We ran r2SCAN+rVV10 on Na3P2S6Cl (P1) and found that its mass density is 2.07 g/cm3, its E_compound − E_competing phases is 79 meV atom⁻¹ and its cohesion energy is 3.38 eV/atom.
When IrThSi3 (I4mm) is calculated with r²SCAN, the mass density is 9.54 g/cm3, the E_compound − E_competing phases is -13 meV atom⁻¹, the cohesion energy is 6.26 eV/atom and the D(EF) is 0.35 per eV per atom.
When Te2Se (P3m1) is calculated with r2SCAN+rVV10, the mass density is 6.11 g/cm3, the E_compound − E_competing phases is 52 meV atom⁻¹ and the cohesion energy is 2.52 eV/atom.
We ran r²SCAN on Zn14Pd3Ca2 (R-3m) and found that its mass density is 7.17 g/cm3, its E_compound − E_competing phases is -6 meV atom⁻¹, its cohesion energy is 2.33 eV/atom and its D(EF) is 0.34 per eV per atom.
We ran PBE on delafossite copper(I) gallium oxide (R-3m) and found that its mass density is 6.03 g/cm3, its E_compound − E_competing phases is -15 meV atom⁻¹ and its cohesion energy is 4.40 eV/atom. In experiments on it, the density is 6.034 g/cm³ (X-ray).
We ran r²SCAN on Na2Mn(SO4)F2 (C2/m) and found that its mass density is 3.13 g/cm3, its E_compound − E_competing phases is 16 meV atom⁻¹ and its cohesion energy is 4.38 eV/atom.
We ran PBE on PdOs8W (Amm2) and found that its mass density is 20.77 g/cm3, its E_compound − E_competing phases is 52 meV atom⁻¹, its cohesion energy is 7.92 eV/atom and its D(EF) is 0.64 per eV per atom.
When Be2ZnN2 (P-3m1) is calculated with r²SCAN, the mass density is 4.45 g/cm3 and the cohesion energy is 4.45 eV/atom.
When YAlO3 (yttrium monoaluminate) (Pnma) is calculated with r2SCAN+rVV10, the mass density is 5.39 g/cm3 and the cohesion energy is 7.04 eV/atom. In the lab, YAlO3 (Pnma) shows a density of 5.37 g/cm³ (298 K, Ce-activated).
When LaNaSe2 (I41/amd) is calculated with r²SCAN, the mass density is 4.65 g/cm3, the E_compound − E_competing phases is 6 meV atom⁻¹ and the cohesion energy is 4.53 eV/atom.
When fcc rhodium monohydride is calculated with r²SCAN, the mass density is 10.57 g/cm3, the E_compound − E_competing phases is 67 meV atom⁻¹ and the D(EF) is 0.47 per eV per atom.
When PdTcHf2 (Fm-3m) is calculated with PBEsol, the mass density is 13.57 g/cm3 and the D(EF) is 0.69 per eV per atom.
We ran r²SCAN on TaPaSrO6 (P-6c2) and found that its mass density is 6.86 g/cm3, its E_compound − E_competing phases is 110 meV atom⁻¹ and its cohesion energy is 7.14 eV/atom.
We ran r²SCAN on AlRuCe (P-62m) and found that its mass density is 7.78 g/cm3, its cohesion energy is 5.19 eV/atom and its D(EF) is 1.14 per eV per atom.
When AlCuF6 (R32) is calculated with PBE, the mass density is 3.85 g/cm3, the E_compound − E_competing phases is 50 meV atom⁻¹ and the cohesion energy is 4.13 eV/atom.
When Nb2BaKSe6 (P-6m2) is calculated with r2SCAN+rVV10, the mass density is 5.23 g/cm3, the E_compound − E_competing phases is 33 meV atom⁻¹, the cohesion energy is 4.61 eV/atom and the D(EF) is 0.16 per eV per atom.
We ran r2SCAN+rVV10 on Al2Ir2LaB (P4/mmm) and found that its mass density is 9.73 g/cm3, its cohesion energy is 6.25 eV/atom and its D(EF) is 0.491 per eV per atom.
We ran r2SCAN+D4 on RhTeI (P3m1) and found that its mass density is 7.03 g/cm3 and its E_compound − E_competing phases is 10 meV atom⁻¹.
We ran PBEsol on cubic calcium difluoride ((001) plane strained biaxially by -0.5%) and found that its mass density is 3.268 g/cm3, its avg. NN distance rNN is 2.344 Å, its shortest F–neighbor distance in the first coordination shell is 2.344 Å, its distance from F to its farthest first-shell neighbor is 2.344 Å and its strain along the (001) plane normal is 0.293 %. In the lab, unstrained CaF2 (fluorite, Fm-3m) shows a density of 3.2 g/cm³.
When MgLi6Si2 (P3m1) is calculated with PBE, the mass density is 1.46 g/cm3, the E_compound − E_competing phases is 12 meV atom⁻¹, the cohesion energy is 2.50 eV/atom and the D(EF) is 0.11 per eV per atom.
When BiPb2Ba (I4/mmm) is calculated with r²SCAN, the mass density is 8.95 g/cm3, the E_compound − E_competing phases is 32 meV atom⁻¹, the cohesion energy is 3.01 eV/atom and the D(EF) is 0.40 per eV per atom.
We ran r2SCAN+rVV10 on HgK2Te2 (Ibam) and found that its mass density is 4.72 g/cm3 and its cohesion energy is 2.40 eV/atom.
We ran PBE on CdNi4Er (F-43m) and found that its mass density is 9.93 g/cm3, its E_compound − E_competing phases is -54 meV atom⁻¹ and its D(EF) is 0.74 per eV per atom.
We ran r²SCAN on PtMn3Ti2C (P4/mmm) and found that its mass density is 8.21 g/cm3, its E_compound − E_competing phases is 684 meV atom⁻¹, its cohesion energy is 4.56 eV/atom and its D(EF) is 0.74 per eV per atom.
When AlTi7 (P-6m2) is calculated with r²SCAN, the mass density is 4.42 g/cm3, the E_compound − E_competing phases is 42 meV atom⁻¹, the cohesion energy is 4.65 eV/atom and the D(EF) is 0.79 per eV per atom.
We ran r²SCAN on YRb3F6 (P21/c) and found that its mass density is 3.66 g/cm3 and its cohesion energy is 4.73 eV/atom.
When Sn2Y2Li (P4/mbm) is calculated with PBE, the mass density is 5.35 g/cm3, the E_compound − E_competing phases is 81 meV atom⁻¹, the cohesion energy is 3.90 eV/atom and the D(EF) is 0.65 per eV per atom.
When InGeTe3 (P-31m) is calculated with r2SCAN+rVV10, the mass density is 5.94 g/cm3, the E_compound − E_competing phases is -27 meV atom⁻¹ and the cohesion energy is 3.11 eV/atom.
We ran PBE on BeRhMg (Pnma) and found that its mass density is 5.50 g/cm3, its cohesion energy is 4.05 eV/atom and its D(EF) is 0.35 per eV per atom.
When CaKPO4 (P3m1) is calculated with r2SCAN+rVV10, the mass density is 3.02 g/cm3, the E_compound − E_competing phases is 69 meV atom⁻¹ and the cohesion energy is 5.45 eV/atom.
We ran PBEsol on Na2Te (Fm-3m) (+0.8% uniaxial strain along [110]) and found that its mass density is 3.025 g/cm3, its avg. NN distance rNN is 3.133 Å, its shortest Te–neighbor distance in the first coordination shell is 3.133 Å, its distance from Te to its farthest first-shell neighbor is 3.147 Å and its strain averaged over the two transverse directions is -0.200 %. Experimentally, unstrained Na2Te (Fm-3m) has a density of 2.9 g/cm³.
When PtNiTe2 (R3m) is calculated with r2SCAN+rVV10, the mass density is 9.90 g/cm3, the E_compound − E_competing phases is 79 meV atom⁻¹, the cohesion energy is 4.25 eV/atom and the D(EF) is 0.48 per eV per atom.